DFT results

elpasolite Cs2KCuF6 by MACE-MPA-0 (machine-learned potential) => volume of the conventional unit cell (Z = 4) 759.8 Å³, volume per atom 19.00 Å³
As2 Ga2 In6 P1 Sb5 (Cm) by MACE-MPA-0+D3(BJ) (machine-learned potential) => volume of the conventional unit cell 976.6 Å³, number of formula units Z 2
La2Pd2GeAs (P-6m2) by rev-vdW-DF2 => volume of the conventional unit cell 138.2 Å³, number of formula units Z 1, volume per atom 23.03 Å³
Ba1 Hf1 Mg1 O6 Zr1 (Pmmm) by PBEsol => volume of the conventional unit cell 139.2 Å³, number of atoms in the cell 10
Lu5Pt3 intermetallic (P6_3/mcm) by r2SCAN => volume of the conventional unit cell (16 atoms) 353.0 Å³, volume per atom 22.06 Å³
Ge1 O8 Si3 (C2) by PET-OMat-S (machine-learned potential) => volume of the conventional unit cell 367.8 Å³, number of formula units Z 2
La8CoO (P-3m1) by r2SCAN => volume of the conventional unit cell (Z = 2) 647.8 Å³, volume per atom 32.39 Å³
zinc blende gallium antimonide by PBE+D4 => volume of the conventional unit cell (8 atoms) 231.6 Å³, volume per atom 28.95 Å³
copper barium hydride (CuBaH3) (Pm-3m) by LDA => volume of the conventional unit cell 55.63 Å³, number of formula units Z 1, volume per atom 11.13 Å³
sodium lithium aluminum fluoride (NaLi2AlF6) (R-3) by HSE06 => volume of the conventional unit cell (hexagonal axes, Z = 3) 317.2 Å³
Hg2 Pb2 S1 Te3 (R3m) by MACE-MPA-0 (machine-learned potential) => volume of the conventional unit cell (hexagonal axes) 946.9 Å³, number of formula units Z 3
arsenic monosulfide (Fm-3m) by PBE => volume of the conventional unit cell 154.1 Å³, number of formula units Z 4, volume per atom 19.26 Å³
F1 Mn1 Nb1 O3 (P2_1/m) by r2SCAN+U => volume of the conventional unit cell 154.7 Å³, number of atoms in the cell 12, volume per atom 12.89 Å³
sodium lithium rhodium sulfide (NaLi2Rh3S6) (R-3) by HSE12s => volume of the conventional unit cell (hexagonal axes) 588.1 Å³, number of atoms in the cell 36
CoPdNi4 intermetallic (P4mm) by r2SCAN => volume of the conventional unit cell (Z = 1) 68.32 Å³
hafnium tantalum carbide (HfTa2C3) (I4/mmm) by PET-MAD-S 1.6 (machine-learned potential) => volume of the conventional unit cell (Z = 2) 138.0 Å³